DFT results

[HISS] Ca2Cu4Te3Se (Cm): conventional cell volume = 463.6 Å³, number of atoms in the cell = 20
[r2SCAN meta-GGA] Cu2CoF9 (P-3m1): conventional cell volume = 157.6 Å³, number of formula units Z = 1, volume per atom = 13.13 Å³
[HSEsol] Rb3O4F (I4/mmm): conventional cell volume (16 atoms) = 310.5 Å³
[PET-MAD-S 1.6 (machine-learned potential)] CaPdGaGe (R3m): conventional cell volume (hexagonal axes) = 248.9 Å³, number of formula units Z = 3
[N12-SX] TaP (Fm-3m): conventional cell volume = 127.3 Å³, number of formula units Z = 4
[MACE-MPA-0 (machine-learned potential)] MnCoPtNi9 (P4mm): conventional cell volume (12 atoms) = 138.7 Å³, volume per atom = 11.56 Å³
[r2SCAN meta-GGA] CdZnTe2 (I-42d): conventional cell volume = 507.0 Å³, number of formula units Z = 4
[r²SCAN+rVV10] CsY3Zr5N9 (P3m1): conventional cell volume = 249.8 Å³, number of formula units Z = 1
[PET-MAD-S 1.6 (machine-learned potential)] LaThIr6B4 (P6/mmm): conventional cell volume (Z = 1) = 167.3 Å³, volume per atom = 13.94 Å³
[PET-OMat-S (machine-learned potential)] aluminum telluride (Al2Te3) (Cc): conventional cell volume (Z = 4) = 662.6 Å³
[r²SCAN+SOC] Cs2CaZn2Se4 (C2/m): conventional cell volume = 538.3 Å³, number of formula units Z = 2
[HISS] MoAu5 (P-62m): conventional cell volume (Z = 1) = 103.2 Å³
[DFT (PBE)] SrAl2SnO6 (P4/mmm): conventional cell volume (Z = 1) = 107.6 Å³, volume per atom = 10.76 Å³
[r²SCAN+rVV10] ZnTe (P42/mnm): conventional cell volume = 237.3 Å³, number of atoms in the cell = 8, volume per atom = 29.66 Å³
[r2SCAN meta-GGA] Na2SrSiS4 (I-42m): conventional cell volume (16 atoms) = 373.9 Å³
[SCAN] HfV2In (P4/mmm) (remark: not the ground state; doubtful): conventional cell volume = 67.54 Å³, number of formula units Z = 1